DFT results

Compound & Symmetry & Case & Theory & Remark & Result & experimental value \\
\hline
Cs2NaWCl6 & Fm-3m & - & r2SCAN+U+rVV10 & - & asymmetry parameter η of the W EFG tensor 0.00; chlorine electric field gradient (V$_{zz}$) 11.5 ×10²¹ V/m²; asymmetry parameter η of the Cl EFG tensor 0.00; Cl quadrupolar coupling constant C$_Q$ (absolute value) 22.6 MHz; highest pure quadrupole resonance frequency of chlorine 11.3 MHz & - \\
Ba2InTaO6 & Fm-3m & neutral Ta vacancy, Ta-rich & r²SCAN & - & formation enthalpy 17.20 eV & - \\
MgSe$_2$ & R$\bar{3}$m & - & r²SCAN & - & magnesium electric field gradient (V$_{zz}$) 0.47 ×10²¹ V/m²; asymmetry parameter η of the Mg EFG tensor 0.00; Mg quadrupolar coupling constant C$_Q$ (absolute value) 2.24 MHz; highest pure quadrupole resonance frequency of magnesium 0.672 MHz; selenium electric field gradient (V$_{zz}$) 55.4 ×10²¹ V/m²; asymmetry parameter η of the Se EFG tensor 0.00 & - \\
Sn$_6$Te$_5$S & C2/m & - & r2SCAN+rVV10 & - & atomic volume 30.4 Å^3/atom & - \\
C$_{14}$H$_{18}$Cl$_2$N$_2$ & C2 & - & r2SCAN+rVV10 & - & nitrogen electric field gradient (V$_{zz}$) 2.48 ×10²¹ V/m²; asymmetry parameter η of the N EFG tensor 0.31; N quadrupolar coupling constant C$_Q$ (absolute value) 1.23 MHz; highest pure quadrupole resonance frequency of nitrogen 1.01 MHz; chlorine electric field gradient (V$_{zz}$) -3.52 ×10²¹ V/m²; asymmetry parameter η of the Cl EFG tensor 0.10 & - \\
Nb2GaAl3 & R-3m & at 3 GPa & HSE06 & without LO-TO splitting & top zone-centre optical mode 555 1/cm & - \\
Ca$_2$MgZnBi$_4$ & I$\bar{4}$m2 & - & r2SCAN+rVV10 & - & interband part of Im ε(ω) at a photon energy of 3 eV 22; interband part of Im ε(ω) at a photon energy of 5 eV 6.5 & - \\
HfTiC & Pmmn & - & r²SCAN & - & bulk modulus B 150 GPa & - \\
Sc2Co2CuZn5 & P4/mbm & - & r²SCAN & - & Zn 3d orbital occupancy per atom 10; DOS-weighted average of E − E$_F$ over occupied Zn 3d states -7.50 eV & - \\
Sr$_x$Ca$_{1-x}$HfO$_3$ (x = 0.5)/LaAl$_x$Sc$_{1-x}$O$_3$ (x = 0.25) interface on a (001) Sr$_{0.5}$Ca$_{0.5}$HfO$_3$ substrate & - & - & a dielectric-dependent hybrid + SOC & this method failed a lab check: barrier for electrons & conduction band offset (LaAl$_{0.25}$Sc$_{0.75}$O$_3$ relative to Sr$_{0.5}$Ca$_{0.5}$HfO$_3$) 0.219 eV & - \\
KLiZnP2O7 & Pmc21 & - & r²SCAN & - & K 3p orbital occupancy per atom 6.0; mean energy of the filled potassium 3p states measured from the valence band edge -11.30 eV; Zn 3d orbital occupancy per atom 9.9; mean energy of the filled zinc 3d states measured from the valence band edge -3.89 eV; P 3p orbital occupancy per atom 1.1; mean energy of the filled phosphorus 3p states measured from the valence band edge -5.04 eV & - \\
TlGeBr$_2$Cl & Cm & - & r2SCAN+rVV10 & - & mean atoms-in-molecules (AIM) basin volume for Tl 36.7 Å^3; mean atoms-in-molecules (AIM) basin volume for Ge 17.0 Å^3; mean atoms-in-molecules (AIM) basin volume for Br 37.4 Å^3; mean atoms-in-molecules (AIM) basin volume for Cl 31.6 Å^3 & - \\
SrPd2SbAs & I4/mmm & - & r²SCAN & - & reflectance at 450 nm 37 %; reflectance at 550 nm 46 %; reflectance at 633 nm 48 %; reflectance at 650 nm 50 % & - \\
Cs2LiP & Cmcm & - & r2SCAN+rVV10 & - & cesium electric field gradient (V$_{zz}$) -8.04 ×10²¹ V/m²; asymmetry parameter η of the Cs EFG tensor 0.42; Cs quadrupolar coupling constant C$_Q$ (absolute value) 0.667 MHz; highest pure quadrupole resonance frequency of cesium 0.140 MHz; lithium electric field gradient (V$_{zz}$) -0.50 ×10²¹ V/m²; asymmetry parameter η of the Li EFG tensor 0.08 & - \\
SrPt2Ga2 & I4/mmm & - & r²SCAN & - & L* 83; a* 2; CIE 1976 b* coordinate 14; CIELAB chroma C* 14 & - \\
Sc3Pd2Ga3Si & P-62m & - & PBEsol & - & bulk modulus B 112 GPa & - \\
Sr$_2$Pt$_3$ & Cmce & - & r²SCAN & - & D(E$_F$) with spin-orbit interaction 0.27 per eV per atom & - \\
Zr3IrCoNiAl3 & P-6 & - & r²SCAN & - & formation energy -0.76 eV per atom & - \\
β-TeO2 & Pbca & - & r2SCAN+rVV10 & - & shear modulus 19.4 GPa; Young's modulus E 49.8 GPa; Poisson's coefficient ν 0.28; ρ$_{calc}$ 5.80 g cm⁻³; bulk modulus 35.5 GPa; universal elastic anisotropy index 2.6 & density 5.9 g/cm³ (tellurite, specific gravity of mineral), bulk modulus 51.3 GPa (orthorhombic); TeO2 (P41212): Young's modulus 45 GPa; TeO2 (tetragonal, P41212): shear modulus 18.99 GPa (298 K, Hill average from single-crystal constants, ultrasonic pulse), Poisson's ratio 0.303 (293 K, Hill average from single-crystal constants, ultrasonic pulse) \\
a-SiO$_2$/(Ge,Y)O$_x$/a-HfO$_2$ (Ge:Y = 75:25 in the interlayer) & - & - & r²SCAN & a learned potential made the glass & thickness increase 2.66 angstrom; per-cation energy referenced to the corresponding crystalline oxide 0.184 eV & - \\
MnNiP & P$\bar{6}$2m & - & r²SCAN & - & atomic volume 11.8 Å^3/atom & - \\
CuMn$_2$Te$_4$ & Fd$\bar{3}$m & - & r2SCAN+rVV10 & - & atomic volume 25.3 Å^3/atom & - \\
KGaCr$_2$O$_8$ & C2/m & (001) surface plane, terminated by a half layer of K over O, from the bulk band edges & r²SCAN & - & conduction band minimum below the vacuum level 3.23 eV & - \\
ErCo3Si2 & Imma & - & r²SCAN & - & Er 5d projected DOS at the Fermi level (states/eV per Er atom) 0.18; Co 3d projected DOS at the Fermi level (states/eV per Co atom) 0.35; Si 3p projected DOS at the Fermi level (states/eV per Si atom) 0.11 & - \\
HfRhAu$_2$ & Pmmn & - & r²SCAN & - & volume-normalised absorption cross-section of a small spherical particle in water over 400–700 nm 11 μm²/μm³; volume-normalised absorption cross-section of a small spherical particle in water over 700–1350 nm 5.4 μm²/μm³ & - \\
CrP$_2$S$_6$ & R3 & - & r2SCAN+rVV10 & - & ρ$_{calc}$ 2.73 g cm⁻³ & - \\
film of Lu$_2$Sn$_2$O$_7$(110) on CsAu(110) & - & - & r2SCAN+rVV10 & - & ideal work of separation (W$_{sep}$) 0.974 J m⁻²; closest atomic contact across the interface 2.63 angstrom; interfacial dipole energy 1.09 eV & - \\
Be$_2$ZnHgS$_4$ & P$\bar{4}$2m & +0.5% biaxial strain in the (001) plane & r²SCAN & - & unit-cell parameter a 5.223 angstrom; c lattice constant 5.369 angstrom; ρ$_{calc}$ 4.673 g cm⁻³; mean nearest-neighbour distance 2.227 angstrom; minimum distance from Zn to its nearest neighbors 2.349 angstrom; d$_{max}$ from Zn to its first coordination shell 2.349 angstrom & - \\
Y5Au2 & C2/c & (111) surface & r²SCAN & - & surface energy per unit area 1.17 J m⁻² & - \\
Ni$_2$CoSn & F$\bar{4}$3m & - & rev-vdW-DF2 & - & total magnetic moment per atom 0.19 Bohr magnetons per atom & - \\
Na$_7$SBr$_2$ & P4/mmm & - & r2SCAN+rVV10, for the best-conducting or the mean polarisation & - & lowest plasmon energy for the electric field along the most conductive direction or averaged over directions 2.36 eV & - \\
film of YGe$_3$(010) on NaCl(100) & - & - & r2SCAN+rVV10 & this method failed a lab check: work of separation & ideal work of separation (W$_{sep}$) 0.861 J m⁻² & - \\